DFT results

formula & symmetry & functional & electron mass (in the ab plane) [m_e] & electron mass (along c) [m_e] \\
\hline
tetragonal perovskite strontium hafnate & - & r2SCAN & 0.79 & 0.47 \\
Ce2CdZnAs2O2 & P-4m2 & r2SCAN & 0.40 & 2.0 \\
AuNa3Te2 & R-3c, #167 & r²SCAN+rVV10 & 1.3 & 0.12 \\